Computed values

1. triclinic ZnTiO3 (P-1): DFT (PBEsol) conventional cell volume 140.8 Å³, number of formula units Z 2
2. orthorhombic In3P2As (C222): DFT (PBE) conventional cell volume 658.9 Å³, number of formula units Z 4, volume per atom 27.45 Å³
3. rhombohedral Ca2Pt3Si (R-3m): HISS conventional cell volume (hexagonal axes, 18 atoms) 321.3 Å³
4. orthorhombic YPb (Cmcm): mBEEF conventional cell volume (8 atoms) 231.1 Å³
5. tetragonal HfZrGa2 (I-4m2): MACE-MPA-0 (machine-learned potential) conventional cell volume 303.1 Å³, number of formula units Z 4
6. orthorhombic LaS2 (Immm): DFT (PBEsol) conventional cell volume 305.4 Å³, number of atoms in the cell 12
7. AgZr2Sn (I4/mmm): HSE06 hybrid DFT conventional cell volume 166.3 Å³, number of formula units Z 2
8. triclinic ordered In0.25Al0.75Sb0.5As0.5 (P1): DFT (PBEsol) conventional cell volume (16 atoms) 433.8 Å³
9. rhombohedral K2PbGeBr6 (R3): DFT-LDA (remark: doubtful: it relaxed to a cell whose proportions differ from the given one's by over 8%) conventional cell volume (hexagonal axes, Z = 3) 981.7 Å³
10. tetragonal TiWSe (P4/nmm): r2SCAN meta-GGA conventional cell volume 107.9 Å³, number of atoms in the cell 6
11. monoclinic Ba2Ag2HfS5 (C2/m): r2SCAN meta-GGA conventional cell volume (Z = 2) 479.2 Å³
12. Al3InN4 (Pm-3m): PET-OMat-S (machine-learned potential) conventional cell volume 78.39 Å³, number of formula units Z 1
13. CaRhBi2 (P4/nmm): r²SCAN+rVV10 conventional cell volume 202.6 Å³, number of atoms in the cell 8, volume per atom 25.32 Å³
14. tetragonal CuIn3Sb2Te2 (P-4m2): r2SCAN meta-GGA conventional cell volume 262.2 Å³, number of atoms in the cell 8
15. MnCr2TaO8 (Cmmm): PET-OMat-S (machine-learned potential) (remark: not the ground state) conventional cell volume (24 atoms) 255.7 Å³, volume per atom 10.66 Å³
16. black ZnP2: r2SCAN meta-GGA conventional cell volume 470.6 Å³, number of formula units Z 8
17. KCaP (Pnma): r²SCAN+rVV10 conventional cell volume 336.2 Å³, number of formula units Z 4
18. orthorhombic IrCo2Al4 (Cmmm): OFR2 conventional cell volume (14 atoms) 187.4 Å³
19. Bi2ThO4F2 (C2/m): r2SCAN meta-GGA conventional cell volume 274.5 Å³, number of formula units Z 2, volume per atom 15.25 Å³
20. hexagonal LiCdC12 (P6/mmm): DFT (PBE) (remark: doubtful) conventional cell volume (14 atoms) 194.0 Å³, volume per atom 13.86 Å³
21. orthorhombic In2GaBP4 (Amm2): r2SCAN meta-GGA conventional cell volume (Z = 4) 651.1 Å³
22. tetragonal Nb2Rh2In (I4/mmm): HSE12s (remark: doubtful: it relaxed to a cell whose proportions differ from the given one's by over 8%) conventional cell volume 167.4 Å³, number of atoms in the cell 10
23. tetragonal CuAlGeTe4 (I-4): r2SCAN meta-GGA conventional cell volume (Z = 2) 416.4 Å³
24. monoclinic Rh3PdB2 (C2/m): r2SCAN meta-GGA conventional cell volume 291.6 Å³, number of atoms in the cell 24